Simulation summary

Formula	Symmetry	System	Method	Remark	Result	measured
BaW2O6(SeO3)	P21, monoclinic	-	DFT (r2SCAN)	-	magnetic moment per atom 0.00 μ_B/atom	-
Te2Br	Cm	-	DFT (r2SCAN)	-	r2SCAN band gap without spin-orbit coupling 0.75 eV	Te2Br (phase not stated): optical gap = 0.6 eV (powder, diffuse reflectance)
MgAgBi	F-43m, cubic	-	Boltzmann equation in r2SCAN+rVV10	without scattering by electrons; metallic, and in good metals electrons carry most of the heat; the lattice part leaves out scattering by electrons, so may be too high	κ_L,max/κ_L,min at room temperature (r2SCAN, BTE) 1.00; minimum principal component of κ_ph(300 K) from the BTE at the r²SCAN level 2.91 W/m-K; average lattice thermal conductivity at room temperature (r2SCAN+rVV10) 2.91 W/m-K	-
Pd2Pt9Zn	P4/mmm	-	DFT (r2SCAN)	-	Pd 4d PDOS at E_F (states/eV/Pd atom) 1.56; Pt 5d PDOS at E_F (states/eV/Pt atom) 1.29; Zn 3d PDOS at E_F (states/eV/Zn atom) 0.011	-
C4H6MnO5	Pna21, orthorhombic	-	r2SCAN+U+rVV10	-	m*_h,∥c 15 m_e; hole mass along the b-axis 36 m_e; m_h* (∥ a) 44 m_e	-
Co3Ni5	P2/m, monoclinic	-	DFT (r2SCAN)	-	elastic shear modulus 102 GPa; Young modulus 265 GPa; Poisson ratio 0.30; crystal density 9.22 g cm⁻³; modulus of hydrostatic compression 220 GPa; universal elastic anisotropy index 1.7	-
Sr2Se3S3	P1, triclinic	-	Hartree-Fock	-	theoretical electronic band gap 8.06 eV	-
PbCl2-type BaI2	-	-	HSE06+D3	-	theoretical direct gap E_g^dir 4.10 eV	-
HfAs2O7	C2/c	-	DFT (r2SCAN)	-	static k value 9.9	-
fcc Cu(100)/monoclinic ZnWO4(110) stack	-	-	r2SCAN+rVV10	this method failed a lab check: work of separation	interface separation energy 1.14 J/m^2	-
Ca2MnSbO6	P21/m, monoclinic	neutral Ca vacancy, site 2e at 0.51 0.25 0.04, Ca-rich	r2SCAN+U	-	change in total magnetic moment 2 Bohr magnetons	-
CuInO(PO4)	Pnma, orthorhombic	-	DFT (r2SCAN)	without LO-TO splitting	ω_max(Γ) 1141 cm⁻¹	-